Calculated properties

KCsSbF6 (space group No. 156) was studied in SevenNet-0 (machine-learned potential), where its lowest optical phonon at the zone centre (negative if imaginary) equals -26.56 cm⁻¹. Within r²SCAN, TiMn2Pd8 (space group C2/m) is found to have an elastic constant (C11) of 262 GPa, an elastic constant (C12) of 143 GPa, an elastic constant (C13) of 95.9 GPa, an elastic constant (C22) of 217 GPa, an elastic constant (C23) of 139 GPa and an elastic constant (C33) of 269 GPa. Cd_Ga (site 1 of 5) in Ga5In4Zn (space group No. 1) (substituted fraction x = 1/15) was studied in PBEsol, where its density of states within about 0.4 eV of the Fermi level equals 0.394 states/eV per atom. ScHfZrAl (space group Pmmm) was studied in r²SCAN, where its volume equals 20.7 Å³/atom. Within r²SCAN, Pt2Ca3 (space group No. 164) is found to have a states at Fermi level with spin-orbit coupling of 0.38 per eV per atom and a cohesive energy with spin-orbit coupling of 4.13 eV/atom. P2O5 (space group No. 43) was studied in r²SCAN, where its density equals 2.66 g/cm³, its energy above competing phases equals 7 meV/atom and its cohesive energy equals 5.11 eV/atom. As measured, it has a density of 2900 kg/m³ (three-dimensional framework form). As measured, P2O5 (hexagonal, R3c) has a cohesive energy of 4.9512 eV per atom (0 K). Within r²SCAN, alpha-V2Mg2O7 (space group No. 14) (evaluated at temperature T = 600 K) is found to have a frequency below which heat is carried in 100 nm grains (50%) of 82 cm-1 and a frequency below which heat is carried in 100 nm grains (90%) of 209 cm-1. The (110) surface plane of Ti3Ba2O8 (space group No. 12) (O termination above O and BaTi) was studied in r²SCAN, where its surface energy equals 0.54 J/m2. Within HSE06, ZnYNaCl6 (space group No. 163) is found to have a calculated band gap of 5.95 eV. Within r2SCAN+U, Mn2Li12O9 (space group No. 1) is found to have a magnetisation of 0.42 T. Within r2SCAN+rVV10, the (001) surface plane of PtGeSeS2 (space group No. 12) (S termination above Ge) is found to have an outer atoms move out from slab middle (S) of -0.01 Å. Within HSE06+D3, (NO)(BF4) (space group Pnma) is found to have a formation energy of -1.99 eV/atom. C14 Os2Tm was studied in r²SCAN, where its shear modulus equals 51.9 GPa, its Young's modulus equals 145 GPa, its Poisson ratio equals 0.40, its density equals 17.4 g/cm³, its hydrostatic bulk modulus equals 235 GPa and its universal anisotropy index equals 0.10. Co8W3Ta (space group No. 115) was studied in optB86b-vdW, where its net magnetic moment equals 0.15 μB/atom. The (100) surface plane of MoZrSi (space group No. 62) (Si termination above Mo) was studied in r²SCAN, where its tensile surface stress averaged over directions equals 2.2 N/m. LiAlMo2O8 (space group P-1) was studied in r²SCAN, where its electrons per atom (filled shells, Al 3p) equals 0.6, its band centre from the valence band top (filled shells, Al 3p) equals -4.10 eV, its electrons per atom (filled shells, Mo 4d) equals 3.4, its band centre from the valence band top (filled shells, Mo 4d) equals -3.71 eV, its electrons per atom (filled shells, O 2p) equals 4.8 and its band centre from the valence band top (filled shells, O 2p) equals -2.12 eV.